Calculated properties

With DFT-r2SCAN, we obtain for Zr2S3 (zirconium sulfide) in P-31c an average net Bader charge per Zr atom of 1.91 e and an average net Bader charge per S atom of -1.27 e.